First-principles data

## tetragonal NiSc2N2 (I4/mmm)
DFT (r2SCAN) results
energy above the convex hull: 135 meV atom⁻¹
E_coh: 6.07 eV atom⁻¹
density of states at the Fermi level: 0.15 per eV per atom
bare linear specific-heat coefficient γb: 1.80 mJ/(mol K²)
density: 5.01 g/cc

## tetragonal Zr2Pd2Al (P4/mbm)
DFT (r2SCAN) results
energy above the convex hull: 57 meV atom⁻¹
E_coh: 5.33 eV atom⁻¹
density of states at the Fermi level: 0.56 per eV per atom
bare linear specific-heat coefficient γb: 6.60 mJ/(mol K²)
density: 7.56 g/cc

## tetragonal PdAu4Ag3 (I4/mmm), under biaxial strain of +2.4% in the (001) plane, other dimensions fixed
PBEsol+DMFT results
electronic heat capacity coefficient: 5.256 mJ/(mol K²)

## HfTiIr2Ag2Ga2 (P-4m2), on the lattice of HfTiIr2Cu2Ga2
PBEsol+DMFT results
electronic heat capacity coefficient: 12.544 mJ/(mol K²)

## tetragonal Sc5GeTe4 (I4/m)
DFT (r2SCAN) results
vib. entropy (50 K): 45 J/(mol K)
vib. entropy (100 K): 136 J/(mol K)
vib. entropy (200 K): 277 J/(mol K)
vib. entropy (298 K): 370 J/(mol K)
vib. entropy (600 K): 540 J/(mol K)
vib. entropy (1000 K): 667 J/(mol K)

## cubic RhPt3 (Pm-3m)
PBEsol+DMFT results
electronic heat capacity coefficient: 20.244 mJ/(mol K²)

## β-ferrous sulfate (FeSO4)
r²SCAN+U results
vib. entropy (50 K): 6.6 J/(mol K)
vib. entropy (100 K): 27.6 J/(mol K)
vib. entropy (200 K): 70.2 J/(mol K)
vib. entropy (298 K): 105.0 J/(mol K)
vib. entropy (600 K): 184.8 J/(mol K)
vib. entropy (1000 K): 253.8 J/(mol K)
observed: FeSO4 (Cmcm): standard entropy = 121 J/(mol K) (298.15 K)

## hexagonal Cu3Ni (P63/mmc)
PBEsol+DMFT results
electronic heat capacity coefficient: 6.240 mJ/(mol K²)

## trigonal Pt2TiO6 (P-31m)
r²SCAN, quasi-harmonic to first order, at constant pressure, with the electrons' part, if any results
Cp(300 K) from r2SCAN: 162.9 J/(mol K)

## L12-ordered NiPt3
DFT (r2SCAN) results
constant-pressure heat capacity at 300 K: 102.4 J/(mol K)
gravimetric heat capacity (T = 300 K): 0.159 J/g·K
electronic contribution to the heat capacity: 3.6 J/(mol K)

## hexagonal ZrVP (P-62m)
PBEsol+DMFT results
electronic heat capacity coefficient: 15.438 mJ/(mol K²)

## ScTa2Ru3 (P4/mmm)
DFT (r2SCAN) results
energy above the convex hull: 26 meV atom⁻¹
E_coh: 7.04 eV atom⁻¹
density of states at the Fermi level: 0.43 per eV per atom
bare linear specific-heat coefficient γb: 6.00 mJ/(mol K²)
density: 12.35 g/cc
formation energy with SOC: -0.576 eV atom⁻¹

## rhombohedral Y4Ru2Ag (R-3m)
DFT (r2SCAN) results
energy above the convex hull: 64 meV atom⁻¹
E_coh: 4.87 eV atom⁻¹
density of states at the Fermi level: 0.51 per eV per atom
bare linear specific-heat coefficient γb: 8.40 mJ/(mol K²)
density: 6.83 g/cc

## orthorhombic ZnGaON (Pca21)
DFT (r2SCAN) results
CV at 50 K: 11.2 J/(mol K)
CV at 100 K: 31.2 J/(mol K)
CV at 200 K: 58.8 J/(mol K)
CV at 298 K: 74.8 J/(mol K)
CV at 600 K: 92.0 J/(mol K)
CV at 1000 K: 96.8 J/(mol K)

## orthorhombic Sc14HfAl (Amm2)
DFT (r2SCAN) results
energy above the convex hull: 80 meV atom⁻¹
E_coh: 4.14 eV atom⁻¹
density of states at the Fermi level: 0.95 per eV per atom
bare linear specific-heat coefficient γb: 36.0 mJ/(mol K²)
density: 3.61 g/cc
formation energy with SOC: 0.004 eV atom⁻¹

## monoclinic La6ScIn5 (P2/m)
DFT (r2SCAN) results
energy above the convex hull: 66 meV atom⁻¹
E_coh: 3.82 eV atom⁻¹
density of states at the Fermi level: 0.80 per eV per atom
bare linear specific-heat coefficient γb: 22.7 mJ/(mol K²)
density: 6.58 g/cc